- Mg2ZrS2O2 [Cm]: optPBE-vdW conventional cell volume (Z = 2) 251.5 Å³